Calculated properties

PBE+D3(BJ) gives BeO (F-43m) a relative energy vs. the wurtzite polymorph of 6.39 meV/atom.
AM05 predicts that ZnTe (R3m) (remark: doubtful: it includes the strain energy of another functional's geometry) has a relative energy vs. the wurtzite polymorph of -4.77 meV/atom.
PET-OMat-S (machine-learned potential) gives hawleyite (CdS) a relative energy vs. the wurtzite polymorph of 1.19 meV/atom.